AgAuSn (F-43m) by DFT-r2SCAN => cell volume 268.5 Å³, number of atoms in the cell 12, volume per atom 22.37 Å³
rock-salt SrTe (Fm-3m) by PET-MAD-S 1.6 (machine-learned potential) => volume of the conventional unit cell 299.4 Å³, number of atoms in the cell 8, volume per atom 37.43 Å³
CaMgP2Se6 (R3) by r²SCAN+rVV10 => unit cell volume (hexagonal axes) 762.3 Å³, number of atoms in the cell 30, volume per atom 25.41 Å³
marcasite FeS2 (Pnnm) by PET-OMAD-S (machine-learned potential) => conventional cell volume (Z = 2) 77.98 Å³
monoclinic InAl2As2Sb (#8) by vdW-DF2 => cell volume V 710.5 Å³, number of formula units Z 4, volume per atom 29.60 Å³
hexagonal Ga4SiC4 (#186) by DFT-r2SCAN => unit cell volume (18 atoms) 214.4 Å³, volume per atom 11.91 Å³
La2HfZrN2O4 (C2) by SevenNet-0 (machine-learned potential) => unit-cell volume 285.5 Å³, number of formula units Z 2
tetragonal Hg2Zn (#139) by DFT-r2SCAN => cell volume V 129.3 Å³, number of formula units Z 2, volume per atom 21.55 Å³
CsNiO2 (C2/m) by r²SCAN+U => cell volume 350.7 Å³, number of formula units Z 4
tetragonal CsFeO2 (#122) by DFT-HSE06 => cell volume V 296.6 Å³, number of atoms in the cell 16, volume per atom 18.54 Å³
TiNbGe2 (Cmmm) by DFT-PBEsol => volume of the conventional unit cell (Z = 2) 128.2 Å³
tetragonal Hf4Pd15Au (#123) by DFT-r2SCAN => unit cell volume 315.2 Å³, number of atoms in the cell 20, volume per atom 15.76 Å³
ZrVCu2Ga4 (P4mm) by DFT-HSE06 (remark: doubtful: the cells may be in different spin or electronic states, so their differences needn't come from the stated change) => cell volume V (8 atoms) 122.2 Å³
FeCo4Al3 (Im-3m) by DFT-r2SCAN => unit cell volume (16 atoms) 180.0 Å³
rhombohedral K5AtCl4 (#166) by r²SCAN+rVV10 => volume of the unit cell (hexagonal axes, Z = 3) 993.9 Å³, volume per atom 33.13 Å³
hexagonal ScBC (#194) by DFT-r2SCAN => volume of the unit cell 53.58 Å³, number of formula units Z 2
tetragonal LuTaO4 (#115) by LAK => volume of the conventional unit cell 67.98 Å³, number of atoms in the cell 6
orthorhombic Mn3B4 (#71) by vdW-DF2 => volume of the conventional unit cell (Z = 2) 116.3 Å³
rhombohedral Cd2SeTe (#166) by MACE-MPA-0 (machine-learned potential) => conventional cell volume (hexagonal axes) 315.4 Å³, number of atoms in the cell 12
monoclinic AlIn7Se8 (#8) by rev-vdW-DF2 => unit cell volume 940.6 Å³, number of formula units Z 2, volume per atom 29.39 Å³
cubic Sr2YPdO6 (#225) by DFT-r2SCAN => unit cell volume (Z = 4) 553.6 Å³
PbGe9 (R3m) by DFT (LDA) => volume of the conventional unit cell (hexagonal axes) 716.2 Å³, number of atoms in the cell 30
CaCl2 (Pbcn) by DFT-r2SCAN => unit cell volume 333.4 Å³, number of formula units Z 4
orthorhombic Cs2MoO2F4 (#36) by DFT-r2SCAN => unit cell volume (36 atoms) 684.4 Å³